CaSc2O4 (Cmcm), Sc on Ca's site, in the growth that favours it most by r²SCAN with HSE06 band edges (remark: further charges may be stable) -> defect formation energy at mid-gap -1.62 eV
monoclinic disilver carbonate, H at an interstitial site, μ_i fixed by the host's decomposition phases by r²SCAN with HSE06 band edges (remark: further charges may be stable) -> defect formation energy at mid-gap 1.42 eV
double perovskite Ca2NaIO6, Li substitutional on Ca, μ_i fixed by the host's decomposition phases by r²SCAN with HSE06 band edges (remark: further charges may be stable) -> defect formation energy at mid-gap 1.13 eV
Mg2BO3F (Pnma), N substitutional on O, 4c position, (x, y, z) = (0.24, 0.25, 0.0), growth chemical potentials minimizing the defect's E_form by r²SCAN with HSE06 band edges -> defect formation energy at mid-gap 2.39 eV
SnCdAg2Se3S (Cm), In substitutional on Cd, under the most favorable growth conditions for the defect by r²SCAN+rVV10 with HSE06 band edges -> defect formation energy at mid-gap 0.31 eV
holmium orthotantalate (C2/c), interstitial O, under the most favorable growth conditions for the defect by r²SCAN with HSE06 band edges -> defect formation energy at mid-gap 2.52 eV
Zn3BeS4 (I-42m), Er on Zn's site, site 2a at 0 0 0, in the growth that favours it most by r²SCAN with HSE06 band edges -> defect formation energy at mid-gap 1.44 eV
LaSb5O12 (R-3m), Cl substitutional on O, 18h position, fractional coordinates 0.13, 0.87, 0.72, optimal growth conditions for forming this defect by r²SCAN with HSE06 band edges -> defect formation energy at mid-gap 1.64 eV